First-principles data

* Sn₂SiF₈ (space group C2/m): r2SCAN+rVV10 shifted to the HSE06 gap optical absorption edge at 1 μm⁻¹ (direct transitions only) 5.42 eV, theoretical optical absorption onset relative to Eg 0.09 eV, optical absorption edge at 10 μm⁻¹ (direct transitions only) 5.81 eV, direct optical absorption coefficient α at λ = 589 nm 0.00 per μm, η_max of an ideal 0.5 μm thick solar cell (direct transitions only) 0.0 %
* TaWO6 (space group Fm-3m): DFT (r2SCAN) modulus of rigidity (G) 105 GPa, Young's modulus 274 GPa, Poisson's ratio 0.30, density 6.65 g/cm^3, bulk modulus −V(∂P/∂V) 229 GPa, AU 3.8
* Ag2AlBS4 (space group I-4), -0.75% biaxial strain in the (001) plane: optB88-vdW strain energy per atom 0.470 meV atom⁻¹, mean in-plane stress (negative in compression) -0.527 GPa
* ordered Sc₂Se₀.₅S₀.₅Te₂ (space group Pm): PET-OMAD-S+D3(BJ) (machine-learned potential) ΔHf -1.39 eV/atom
* cadmium selenide (112̄0) [P6₃mc] covered by strontium oxide (100) [Fm3̄m]: r2SCAN+rVV10 with HSE06 band edges band offset VBM(SrO) − VBM(CdSe) -0.433 eV, band offset CBM(SrO) − CBM(CdSe) 2.88 eV
* ordered Sr₀.₇₅Ca₀.₂₅HfO₃ (space group Pm), Hf vacancy defect (Vac_Hf), 2c site (0.49, 0.25, 0.97), most favorable growth conditions for this defect: r2SCAN with HSE06 band edges E_f(q = -2, EF = E_VBM) 11.33 eV, E_f(q = -4, EF = E_VBM) 14.33 eV
* ordered In₀.₅Al₀.₅N (space group Pna2₁), substitutional Tm on the In site (Tm_In), assuming phase equilibrium with the bulk decomposition products: r2SCAN with HSE06 band edges E_f(q = +1, EF = E_VBM) 0.64 eV, E_f(q = 0, EF = E_VBM) 0.71 eV
* BaIrPtO₆ (space group P312), neutral O vacancy defect (Vac_O), supercell of 27 atoms: DFT (r2SCAN) total magnetic moment per cell 6.999 μB, max. atomic spin moment ms 1.117 μB
* Rb(O₂)₄F₆ (space group P1̄): r2SCAN+rVV10 CBM effective mass 5.20 m_e
* Mn2AlSi (space group I4/mmm): DFT (r2SCAN) absorption cross section per particle volume (C_abs/V) for a small sphere immersed in water, 400 to 700 nm 12 μm²/μm³, absorption cross section per particle volume (C_abs/V) for a small sphere immersed in water, 700 to 1350 nm 4.9 μm²/μm³
* Co₃Ni₆Pd₂H₅ (space group P3̄m1): DFT (r2SCAN) ΔHf 0.04 eV/atom
* Ag₂CdSiSe₄ (space group I4̄2m), substitutional F on the Se site (F_Se), at the allowed chemical potentials that minimize its formation energy: r2SCAN+rVV10 with HSE06 band edges formation energy for EF in the middle of the band gap 1.33 eV
* TaNb₂Co₈Al (space group R3m), ferromagnetic: WC (remark: doubtful) magnetic moment per atom 0.00 μB/atom
* BaNi2F6 (space group P-31m): r2SCAN+U density 4.48 g/cm^3, energy above the lowest-energy combination of other phases 28 meV atom⁻¹
* amorphous HfO2, Si on O's site, mean over sites: DFT (r2SCAN) (remark: the same calculation in HSE06 failed its lab check; a learned potential made the glass) (2+/+) double donor level above the valence band 3.11 eV, (+/0) donor level above the valence band 2.89 eV, acceptor ionization energy (0/-) 3.68 eV, (-/2-) double acceptor level above the valence band 3.59 eV, (2+/0) transition level above the valence band 3.00 eV, (0/2-) transition level above the valence band 3.64 eV
* CaLa₂Y₆ (space group P1̄): DFT (r2SCAN) Ca-3d N(EF) per eV per Ca atom 0.46, La-5d N(EF) per eV per La atom 0.82, La-4f N(EF) per eV per La atom 0.11, Y-4d N(EF) per eV per Y atom 0.92
* Zr₃Sn₂Se₈ (space group C2/m): r2SCAN+rVV10 hull distance 82 meV atom⁻¹, cohesive energy 4.73 eV/atom, density 5.29 g/cm^3, spin-orbit-corrected formation energy per atom -1.150 eV/atom
* Cu4In3AlSe8 (space group P1), electrons: HSE06 with spin–orbit coupling thermopower S with 1e+18 carriers/cm³ at 900 K -364 uV/K, thermopower S with 1e+19 carriers/cm³ at 900 K -183 uV/K, thermopower S with 1e+20 carriers/cm³ at 900 K -66 uV/K
* Rb₄CeU₃Te₈ (space group R3̄m): r2SCAN+rVV10 volume 39.1 A^3/atom
* BiZn₇O₃F₁₃ (space group P1̄): r2SCAN+rVV10 compression modulus 117 GPa
* cadmium telluride (110) [F4̄3m]/potassium niobate (010) [Amm2]: r2SCAN+rVV10 interface separation energy 0.41 J/m², minimum interfacial distance 2.20 Å, interfacial dipole 0.37 eV
* CrTiN (space group P4/nmm): DFT (r2SCAN) absorption cross section per particle volume (C_abs/V) for a small sphere immersed in water, 400 to 700 nm 13 μm²/μm³, absorption cross section per particle volume (C_abs/V) for a small sphere immersed in water, 700 to 1350 nm 6.8 μm²/μm³
* Na4CdH6 (space group Cc): r2SCAN shifted to the HSE06 gap refractive index in the long-wavelength limit 1.66, ε_inf 2.75, refractive index n (λ = 589 nm) 1.71, zero-frequency electronic birefringence Δn(0) 0.018, birefringence Δn at 589 nm 0.020, reciprocal dispersive power 20
* PdBe2 (space group Fd-3m): DFT (PBEsol) modulus of rigidity (G) 64.1 GPa, Young's modulus 171 GPa